Computed values

At the MACE-MPA-0 (machine-learned potential) level, ZrAgSn [I4/mmm] shows a Hill-averaged shear modulus GH of 39.96 GPa, a VRH Young's modulus of 106.3 GPa, a C11 of 145.9 GPa, a C12 of 95.93 GPa, a C13 of 73.99 GPa and a C33 of 161.3 GPa. According to r²SCAN + spin-orbit coupling, AgAs₂ [P2₁/c] (remark: The undoped crystal's own electrons and holes change the coefficient by 10 μV/K or more up to 10¹⁸ per cm³ at 600 K and up to 10¹⁹ at 900 K, and the second set's often at heavier doping and lower temperature too. Those values, of which some even have their sign reversed, hang on the gap, and on giving electrons and holes the same relaxation time. r2SCAN usually makes a gap too narrow. HSE06 gives these bands a gap of 0.95 eV) has a thermopower S (undoped, T = 300 K) of -326 uV/K, a thermopower S (undoped, T = 600 K) of -165 uV/K and a thermopower S (undoped, T = 900 K) of -116 uV/K. At the DFT-PBEsol level, BaZr2RuGe [P4/nmm] shows a density ρ of 6.58 g/cc, an energy relative to competing phases of 157 meV/atom and a N(EF) of 0.93 per eV per atom. According to r²SCAN+rVV10, C₁₂H₈INO₂ [Fdd2] has a me* of 4.40 m_0. At the DFT-PBEsol level, K₂GaYO₄ [P2/m] shows a Debye temperature from elastic constants of 457.7 K. According to DFT-r2SCAN, the neutral point defect V_Be in chalcopyrite BeGeP₂ (Be-rich chemical potentials) has a defect formation energy (no ionic relaxation) of 3.81 eV and a net moment change of 0.0 μ_B. At the DFT-r2SCAN level, CeMn2Ge2 [I4/mmm] shows a Ce 5d projected DOS at the Fermi level (states/eV per Ce atom) of 0.34, a Ce 4f projected DOS at the Fermi level (states/eV per Ce atom) of 1.05, a Mn 3d projected DOS at the Fermi level (states/eV per Mn atom) of 0.22, a Ge 4s projected DOS at the Fermi level (states/eV per Ge atom) of 0.011 and a Ge 4p projected DOS at the Fermi level (states/eV per Ge atom) of 0.10. At the r²SCAN+rVV10 level, a-ZrLaSiOx (Zr:La:Si = 50:38:12) (remark: a learned potential made the glass) shows a κ_min (Cahill-Pohl, 300 K) of 0.92 W/mK, a high-T Cahill-Watson-Pohl minimum thermal conductivity of 1.0 W/mK, a longitudinal acoustic velocity of 5.39 km s⁻¹ and a shear wave speed of 2.76 km s⁻¹. At the DFT-r2SCAN level, La₄Sn₂N [P2₁/m] shows a density of states at the Fermi level of 0.21 per eV per atom. According to DFT-r2SCAN, Ag substituting for Rh in MnFeRh4Al2 [P4/mmm] (1 in 16) has an electronic density of states near the Fermi level (within about 0.4 eV) of 0.255 states/eV per atom, a spin polarization near EF of -5.73 %, a total spin magnetic moment of the cell of 35.68 μ_B and a largest local spin magnetic moment μ_spin of 3.970 μ_B. According to PET-OMat-S (machine-learned potential), Al₂Ga₂N₃As [P3m1] (uniaxial [0001] strain of -3.6%, laterally clamped) has a strain energy per atom of 15.22 meV/atom and a σ (uniaxial, tension positive) of -10.25 GPa. At the r²SCAN+rVV10 level, a film of tetragonal ZrO₂(001) on RbI(100) shows a separation work of 0.36 J m-2, a minimum atom–atom distance between film and substrate of 2.99 Å and an interface dipole of 1.34 eV. According to DFT-r2SCAN, Y2Pd3CuGa4 [P-4m2] has an imaginary part of the interband dielectric function at 3 eV of 5.8 and an imaginary part of the interband dielectric function at 5 eV of 6.4. According to r²SCAN+rVV10, the (10-12) surface of ZnTe [P6422] (ending in ZnTe over ZnTe and ZnTe, from the bulk band edges) has a valence band maximum below the vacuum level of 5.33 eV. Experimentally, ZnTe (cubic) has a surface ionisation energy of 5.76 eV (298 K, photoelectric threshold). At the DFT-PBEsol level, Mn₂CoGa [F4̄3m] (+1.2% isotropic strain within the (001) plane) (remark: doubtful) shows a lowest ω_opt(Γ) (< 0 if imaginary) of 215.7 cm^-1. According to DFT-PBEsol, SnNb2O6 [C2/c] (remark: without LO-TO splitting) has an ω_max(Γ) of 879 cm^-1. According to r²SCAN with HSE06 band edges, the point defect Hᵢ in hexagonal tungsten bronze-type AlF₃ has a charge-state transition level (0/+1) referenced to the VBM of 6.79 eV, a charge-state transition level (-1/0) referenced to the VBM of 7.56 eV and a charge-state transition level (-1/0) under the CBM of 2.69 eV. At the DFT-r2SCAN level, La3ScMg4 [P4/mmm] shows a mean atoms-in-molecules (AIM) charge on La of 0.60 e, a mean atoms-in-molecules (AIM) charge on Sc of 0.81 e and a mean atoms-in-molecules (AIM) charge on Mg of -0.65 e. According to M06, ordered CaSe₀.₈Te₀.₂ [I4/m] (-1% isotropic strain within the (001) plane) has a theoretical minimum direct energy gap of 4.173 eV. At the DFT-r2SCAN level, the BaIrZnGa₂(100) surface [P4/mmm] (top layer half a layer of BaGa, then IrZnGa) shows an isotropic part of the surface stress tensor (positive for tension) of 1.6 N/m. At the r²SCAN+U level, CsLiPuO₃ [P2₁/m] shows a ΔE_hull of 4 meV/atom and a density ρ of 6.62 g/cc. At the DFT-r2SCAN level, Hf₅Ga₂C₃ [R3̄m] shows a vibrational free energy at 50 K of 51 meV/atom, a vibrational free energy at 100 K of 48 meV/atom, a vibrational free energy at 200 K of 33 meV/atom, a vibrational free energy at 298 K of 8 meV/atom, a vibrational free energy at 600 K of -104 meV/atom and a vibrational free energy at 1000 K of -310 meV/atom. At the DFT-r2SCAN level, CsKHgPb [Ama2] shows a cell volume per atom of 43.6 A^3/atom. According to r²SCAN+D3(BJ)-ATM, Rb4I3BrF4 [Amm2] (+1.5% uniaxial strain along [001]) has a lowest ω_opt(Γ) (< 0 if imaginary) of 24.88 cm^-1, an average high-frequency dielectric constant of 2.837 and an orientationally averaged refractive index in the long-wavelength limit of 1.685.